Within r2SCAN, CuIr₂Mg (#12) is found to have a stiffness coefficient c44 of 102 GPa, a stiffness coefficient c55 of 85.2 GPa, a stiffness coefficient c66 of 50.5 GPa, a stiffness coefficient c15 of 23.8 GPa, a stiffness coefficient c25 of 29.0 GPa and a stiffness coefficient c35 of -41.2 GPa.
Au₃GaMg₄ (#166) was studied in SevenNet-l3i5 (machine-learned potential), where its E_f equals -0.51 eV per atom.
MgSSeZn (#115) (+3% biaxial strain in the (001) plane, other dimensions held) was studied in r2SCAN+D4, where its lowest zone-centre optic mode frequency (negative when imaginary) equals 60.52 cm^-1, its average ε∞ equals 4.900, its orientationally averaged refractive index in the long-wavelength limit equals 2.214 and its optical birefringence (extraordinary minus ordinary) equals -0.047.
Within r2SCAN+rVV10 shifted to the HSE06 gap, Cs3RbOCl2 (Immm) is found to have an index of refraction for a-polarized light (589 nm) of 1.62, a refractive index at 589 nm for light polarized along b of 1.63 and a refractive index nc at 589 nm of 1.73.